Computed values

* PaIr3 (Pm-3m): r²SCAN cell volume 67.08 Å³, number of atoms in the cell 4
* Tm$_{5}$Rh$_{2}$In$_{4}$ (Pbam): r²SCAN cell volume (Z = 2) 504.0 Å³